Computed values

crystal & symmetry & theory & result \\
\hline
Pd3Ag6Au2 & P-1 & r²SCAN & mean Bader charge (Pd) -0.13 e; mean Bader charge (Ag) 0.14 e; mean Bader charge (Au) -0.22 e \\
SrYON & No. 57 & r²SCAN & mean Bader charge (Sr) 1.51 e; mean Bader charge (Y) 1.99 e; mean Bader charge (O) -1.52 e; mean Bader charge (N) -1.98 e \\
HfTiMo & No. 38 & r²SCAN & mean Bader charge (Hf) 0.97 e; mean Bader charge (Ti) 0.42 e; mean Bader charge (Mo) -1.39 e \\
Ag$_6$SbBr$_{12}$ & No. 148 & r2SCAN+rVV10 & mean Bader charge (Ag) 0.60 e; mean Bader charge (Sb) 1.47 e; mean Bader charge (Br) -0.42 e \\
Na$_3$Ce$_2$InS$_6$ & No. 12 & r²SCAN & mean Bader charge (Na) 0.87 e; mean Bader charge (Ce) 1.88 e; mean Bader charge (In) 1.44 e; mean Bader charge (S) -1.30 e \\
NaYAt$_4$ & No. 10 & r2SCAN+rVV10 & mean Bader charge (Na) 0.85 e; mean Bader charge (Y) 1.91 e; mean Bader charge (At) -0.69 e \\
GdRu$_4$B$_4$ & No. 142 & r²SCAN & mean Bader charge (Gd) 1.65 e; mean Bader charge (Ru) -0.17 e; mean Bader charge (B) -0.25 e \\
C$_{24}$H$_{16}$N$_2$ & No. 8 & r2SCAN+rVV10 & mean Bader charge (C) 0.07 e; mean Bader charge (H) 0.06 e; mean Bader charge (N) -1.29 e \\
Cu$_2$HgGeTe$_3$S & No. 8 & r2SCAN+rVV10 & mean Bader charge (Cu) 0.31 e; mean Bader charge (Hg) 0.24 e; mean Bader charge (Ge) 0.63 e; mean Bader charge (Te) -0.24 e; mean Bader charge (S) -0.76 e \\
Tl$_2$AgICl$_6$ & No. 12 & r2SCAN+rVV10 & mean Bader charge (Tl) 0.79 e; mean Bader charge (Ag) 0.68 e; mean Bader charge (I) 1.03 e; mean Bader charge (Cl) -0.55 e \\
RuTa$_4$S$_8$ & No. 194 & r²SCAN & mean Bader charge (Ru) 0.68 e; mean Bader charge (Ta) 1.70 e; mean Bader charge (S) -0.94 e \\
Ta$_4$Ru$_5$Ge & No. 123 & r²SCAN & mean Bader charge (Ta) 1.21 e; mean Bader charge (Ru) -1.02 e; mean Bader charge (Ge) 0.27 e \\
Nb$_2$WMo$_8$ & No. 12 & r²SCAN & mean Bader charge (Nb) 0.52 e; mean Bader charge (W) -0.13 e; mean Bader charge (Mo) -0.11 e \\
Ta$_2$WFe & No. 225 & r²SCAN & mean Bader charge (Ta) 0.78 e; mean Bader charge (W) -1.05 e; mean Bader charge (Fe) -0.51 e \\
Sc2MgAu4Ga & R-3m & r²SCAN & mean Bader charge (Sc) 1.67 e; mean Bader charge (Mg) 1.61 e; mean Bader charge (Au) -1.31 e; mean Bader charge (Ga) 0.28 e \\
Zr2VPd4As4 & Pm & r²SCAN & mean Bader charge (Zr) 1.70 e; mean Bader charge (V) 1.15 e; mean Bader charge (Pd) -0.44 e; mean Bader charge (As) -0.70 e \\
Sr$_2$Ca$_2$P$_2$O & No. 139 & r²SCAN & mean Bader charge (Sr) 1.44 e; mean Bader charge (Ca) 1.43 e; mean Bader charge (P) -2.11 e; mean Bader charge (O) -1.53 e \\
Y$_4$As$_3$P & No. 65 & r²SCAN & mean Bader charge (Y) 1.84 e; mean Bader charge (As) -1.82 e; mean Bader charge (P) -1.89 e \\
Zr$_2$TaNi & No. 123 & r²SCAN & mean Bader charge (Zr) 1.10 e; mean Bader charge (Ta) -0.89 e; mean Bader charge (Ni) -1.32 e \\
Ti$_2$CTe & No. 160 & r²SCAN & mean Bader charge (Ti) 1.52 e; mean Bader charge (C) -2.09 e; mean Bader charge (Te) -0.94 e \\
Fr$_3$H$_2$Cl & No. 164 & r2SCAN+rVV10 & mean Bader charge (Fr) 0.79 e; mean Bader charge (H) -0.76 e; mean Bader charge (Cl) -0.86 e \\
Ca$_4$GaN & No. 63 & r2SCAN+rVV10 & mean Bader charge (Ca) 1.23 e; mean Bader charge (Ga) -2.82 e; mean Bader charge (N) -2.10 e \\
Rb$_2$AgYF$_6$ & No. 14 & r²SCAN & mean Bader charge (Rb) 0.91 e; mean Bader charge (Ag) 0.79 e; mean Bader charge (Y) 2.35 e; mean Bader charge (F) -0.83 e \\
NiRh2Ir & I4/mmm & r²SCAN & mean Bader charge (Ni) 0.28 e; mean Bader charge (Rh) -0.02 e; mean Bader charge (Ir) -0.24 e \\
Ba$_5$TeS$_4$ & No. 12 & r2SCAN+rVV10 & mean Bader charge (Ba) 1.45 e; mean Bader charge (Te) -1.37 e; mean Bader charge (S) -1.47 e \\
Ba$_2$GaRuO$_6$ & No. 225 & r²SCAN & mean Bader charge (Ba) 1.59 e; mean Bader charge (Ga) 2.02 e; mean Bader charge (Ru) 2.07 e; mean Bader charge (O) -1.21 e \\
IrPd$_2$Al$_4$ & No. 65 & r²SCAN & mean Bader charge (Ir) -3.46 e; mean Bader charge (Pd) -2.14 e; mean Bader charge (Al) 1.93 e \\
LaMgPdSn2 & I-4m2 & r²SCAN & mean Bader charge (La) 1.48 e; mean Bader charge (Mg) 1.55 e; mean Bader charge (Pd) -0.97 e; mean Bader charge (Sn) -1.03 e \\
LaHfNi$_2$Al$_4$ & No. 38 & r²SCAN & mean Bader charge (La) 1.21 e; mean Bader charge (Hf) 1.28 e; mean Bader charge (Ni) -2.87 e; mean Bader charge (Al) 0.81 e \\
ZrTi3Co2 & Cmcm & r²SCAN & mean Bader charge (Zr) 1.02 e; mean Bader charge (Ti) 0.90 e; mean Bader charge (Co) -1.87 e \\
Zr$_6$Co$_2$Al & No. 71 & r²SCAN & mean Bader charge (Zr) 0.90 e; mean Bader charge (Co) -1.98 e; mean Bader charge (Al) -1.42 e \\
Sc11Cu4In9 & Cmmm & r²SCAN & mean Bader charge (Sc) 1.41 e; mean Bader charge (Cu) -1.38 e; mean Bader charge (In) -1.11 e \\